Calculated properties

| compound | symmetry | functional | result | experiment |
|---|---|---|---|---|
| FeCrO3 | R-3 | r²SCAN | magnetic ordering (Curie) temperature 509 K; mean-field transition temperature TMF 641 K; Weiss constant θ -511 K; magnon bandwidth W 118 meV; spin-wave stiffness constant D 636 meV Å²; exchange stiffness coefficient 10 pJ/m | - |
| Rb3NaSc2Cl9 | P-3m1 | r²SCAN | magnetic ordering (Curie) temperature 103 K; mean-field transition temperature TMF 222 K; Weiss constant θ 222 K; magnon bandwidth W 462 meV | - |
| Mn3Cr3V2O16 | P1 | r2SCAN+U | magnetic ordering (Curie) temperature 97 K; mean-field transition temperature TMF 224 K; Weiss constant θ 213 K | - |
| Sr3FeSn2O9 | P-3m1 | r²SCAN | magnetic ordering (Curie) temperature 281 K; mean-field transition temperature TMF 461 K; Weiss constant θ 461 K; magnon bandwidth W 92 meV | - |
| ZnMn3O7·3H2O | R-3 | r2SCAN+U+rVV10 | magnetic ordering (Curie) temperature 20 K; mean-field transition temperature TMF 89 K; Weiss constant θ 89 K; magnon bandwidth W 26 meV | - |
| Ni3CuN | Pm-3m | r²SCAN | magnetic ordering (Curie) temperature 127 K; mean-field transition temperature TMF 141 K; Weiss constant θ 141 K; magnon bandwidth W 279 meV | - |
| Ba2PtGaO6 | R-3m | r²SCAN | magnetic ordering (Curie) temperature 156 K; mean-field transition temperature TMF 211 K; Weiss constant θ 202 K; magnon bandwidth W 168 meV | - |
| Li2W(PO4)2 | P21/c | r2SCAN+U | magnetic ordering (Curie) temperature 9.1 K; mean-field transition temperature TMF 12 K; Weiss constant θ 12 K; magnon bandwidth W 4.6 meV; spin-wave stiffness constant D 17 meV Å²; exchange stiffness coefficient 0.09 pJ/m | - |
| Sc4FeAu3 | P4/mmm | r²SCAN | magnetic ordering (Curie) temperature 567 K; mean-field transition temperature TMF 1080 K; Weiss constant θ 1080 K | - |
| monoclinic iron(III) sulfate | - | r2SCAN+U | magnetic ordering (Curie) temperature 32 K; mean-field transition temperature TMF 47 K; Weiss constant θ -78 K; magnon bandwidth W 6.0 meV | Curie temperature 28.8 K (monoclinic, L-type ferrimagnetic ordering temperature), Curie-Weiss temperature -82 K (monoclinic) |
| TiBr3 (titanium tribromide) | P-1 | r2SCAN+U+rVV10 | magnetic ordering (Curie) temperature 8.5 K; mean-field transition temperature TMF 15 K; Weiss constant θ 15 K; magnon bandwidth W 12 meV; spin-wave stiffness constant D 17 meV Å²; exchange stiffness coefficient 0.06 pJ/m | - |
| MgV5O12 | P1 | r2SCAN+U | magnetic ordering (Curie) temperature 29 K; mean-field transition temperature TMF 216 K; Weiss constant θ 168 K; magnon bandwidth W 169 meV; spin-wave stiffness constant D 40 meV Å²; exchange stiffness coefficient 0.20 pJ/m | - |
| CuFeCr2O7 | P1 | r²SCAN | magnetic ordering (Curie) temperature 276 K; mean-field transition temperature TMF 416 K; Weiss constant θ -188 K; magnon bandwidth W 334 meV; spin-wave stiffness constant D 453 meV Å² | - |
| Ti2WO6 | C2/m | r2SCAN+U | magnetic ordering (Curie) temperature 24 K; mean-field transition temperature TMF 44 K; Weiss constant θ 44 K; magnon bandwidth W 26 meV; spin-wave stiffness constant D 20 meV Å²; exchange stiffness coefficient 0.17 pJ/m | - |
| MnPdAsO6 | C2/c | r2SCAN+U | magnetic ordering (Curie) temperature 49 K; mean-field transition temperature TMF 64 K; Weiss constant θ 64 K; magnon bandwidth W 15 meV; spin-wave stiffness constant D 35 meV Å²; exchange stiffness coefficient 0.62 pJ/m | - |
| KTiCl4 | C2/c | r2SCAN+U+rVV10 | magnetic ordering (Curie) temperature 2.4 K; mean-field transition temperature TMF 7.7 K; Weiss constant θ 7.7 K; magnon bandwidth W 9.4 meV; spin-wave stiffness constant D 6.1 meV Å²; exchange stiffness coefficient 0.01 pJ/m | - |
| CrIr8 | I4/mmm | r²SCAN | magnetic ordering (Curie) temperature 280 K; mean-field transition temperature TMF 336 K; Weiss constant θ 336 K; magnon bandwidth W 128 meV | - |
| double perovskite NaBa2OsO6 | - | r²SCAN | magnetic ordering (Curie) temperature 138 K; mean-field transition temperature TMF 216 K; Weiss constant θ 216 K; magnon bandwidth W 183 meV | Curie temperature 7 K (double perovskite), Curie-Weiss temperature -10 K (double perovskite) |
| Sr3Cr2O8 | P1 | r2SCAN+U | magnetic ordering (Curie) temperature 21 K; mean-field transition temperature TMF 38 K; Weiss constant θ 38 K; magnon bandwidth W 35 meV; spin-wave stiffness constant D 47 meV Å²; exchange stiffness coefficient 0.21 pJ/m | - |
| TlAg2SrF8 | P2/m | r²SCAN | magnetic ordering (Curie) temperature 30 K; mean-field transition temperature TMF 96 K; Weiss constant θ 96 K; magnon bandwidth W 198 meV | - |
| Ni2Ir | Cmcm | r²SCAN | magnetic ordering (Curie) temperature 408 K; mean-field transition temperature TMF 570 K; Weiss constant θ 551 K; magnon bandwidth W 876 meV | - |
| MoCrIr6 | P-6m2 | r²SCAN | magnetic ordering (Curie) temperature 401 K; mean-field transition temperature TMF 576 K; Weiss constant θ 576 K; magnon bandwidth W 424 meV | - |
| Mg2WMoO6 | P21/c | r2SCAN+U | magnetic ordering (Curie) temperature 89 K; mean-field transition temperature TMF 130 K; Weiss constant θ 81 K; magnon bandwidth W 89 meV; spin-wave stiffness constant D 70 meV Å²; exchange stiffness coefficient 1.0 pJ/m | - |
| ScV5Ru6 | Cmmm | r²SCAN | magnetic ordering (Curie) temperature 289 K; mean-field transition temperature TMF 476 K; Weiss constant θ 475 K; magnon bandwidth W 421 meV | - |